Computed values

- CFe3Zn (R-3m, No. 166): DFT-r2SCAN largest spin moment within a sphere 2.42 μB
- CuMnS3Tl (P21/m, No. 11): DFT-r2SCAN magnetisation 0.30 T, spin polarisation at Fermi level 63 %
- AgGa2 (P4/mmm): DFT-r2SCAN states at the Fermi level 0.31 per eV per atom
- F6PtSr (R-3, No. 148): DFT-r2SCAN electron mass (in the ab plane) 4.8 m_e, electron mass (along c) 5.2 m_e
- Ba4C3Cs3F5O9 (P63mc, No. 186): DFT-r2SCAN field gradient Vzz (Cs) -1.07 ×10²¹ V/m², field gradient's asymmetry (Cs) 0.27, quadrupole coupling size (Cs) 0.089 MHz, highest NQR line (Cs) 0.019 MHz, field gradient Vzz (C) 2.91 ×10²¹ V/m², field gradient's asymmetry (C) 0.06
- AgAu3Ca2Zn4 (P-4m2, No. 115): DFT-r2SCAN mean Bader charge (Ca) 1.46 e, mean Bader charge (Ag) -0.29 e, mean Bader charge (Au) -1.14 e, mean Bader charge (Zn) 0.20 e
- InSn3Sr (Pnma, No. 62): DFT-r2SCAN field gradient Vzz (Sr) -1.33 ×10²¹ V/m², field gradient's asymmetry (Sr) 0.61, quadrupole coupling size (Sr) 9.83 MHz, highest NQR line (Sr) 1.59 MHz, field gradient Vzz (In) -4.01 ×10²¹ V/m², field gradient's asymmetry (In) 0.57
- IrPtCuAl (F-43m): MACE-MPA-0 (machine-learned potential) (remark: without LO-TO splitting) highest zone-center phonon 274 cm-1
- AsGa, migration of the Al_{Ga}–Vac_{Ga} pair, zinc-blende, -3 charge state: DFT-r2SCAN (remark: this method missed its lab check) migration barrier (in all three dimensions) 2.03 eV
- a-Al24.8Y15.2O60: r²SCAN+rVV10 (remark: a learned potential made the glass) harmonic heat capacity (500 K) 0.723 J/(g K), harmonic heat capacity (600 K) 0.754 J/(g K)
- KOCN (R3m): DFT-r2SCAN magnetic moment 0.00 μB/atom
- URhGeO (P4/nmm): DFT-r2SCAN volume 16.7 Å³/atom
- Ba2CeWO6 (P-1): r²SCAN+U mean Bader basin volume (Ba) 23.5 Å³, mean Bader basin volume (Ce) 17.0 Å³, mean Bader basin volume (W) 9.6 Å³, mean Bader basin volume (O) 14.1 Å³
- Au2La6ORu (P21/c, No. 14): DFT-r2SCAN states at the Fermi level 0.77 per eV per atom
- CsMgPdF6 (Imma): DFT-r2SCAN energy above hull 22 meV/atom, cohesive energy 3.98 eV/atom, density 4.34 g/cm³
- C12H6N4 (P21/c, No. 14): r²SCAN+rVV10 electron effective mass 6.90 m_e
- AgCuGeSe3 (Cc, No. 9), Cu-on-Ag antisite (Cu_{Ag}), in the growth that favours it most: r²SCAN with HSE06 band edges formation energy with Fermi level in mid gap 0.07 eV
- Mg3Ru2Y4 (P2/m, No. 10), (10-1) surface plane, YMg-terminated, with Y beneath: DFT-r2SCAN work function 3.10 eV
- CsBiCdBr6 (P312): r²SCAN + SOC r2SCAN gap with the coupling 2.80 eV
- P6Sn2Sr5 (Pbam, No. 55), (010) surface plane, Sr-terminated, with P beneath, from the bulk band edges: DFT-HSE06 surface ionization energy 2.48 eV
- CHfSZr (P-3m1, No. 164): DFT-r2SCAN mean Bader charge (Hf) 1.88 e, mean Bader charge (Zr) 1.79 e, mean Bader charge (C) -2.25 e, mean Bader charge (S) -1.42 e
- C9H6CrO3 (P21/m, No. 11), F incorporated on the O sublattice (F_{O}), site 4f at 0.43 0.06 0.28: r²SCAN+rVV10 with HSE06 band edges transition level above valence band (+1/0) 1.55 eV, transition level below conduction band (+1/0) 2.63 eV, transition level above valence band (0/-1) 3.45 eV
- Pb4ZrTi3O12 (I4mm), (001) surface: DFT-r2SCAN surface energy 0.67 J/m2
- Na2O2·8H2O (C2/c): r²SCAN + SOC valence spin splitting 0.00 meV, valence spin splitting coefficient α 0.00 eV Å, conduction spin splitting 0.00 meV, conduction spin splitting coefficient α 0.00 eV Å